Simulation summary

At the MACE-MPA-0 (machine-learned potential) level, SnGe₂O₆ (C222) shows a unit cell volume (Z = 2) of 337.4 Å³.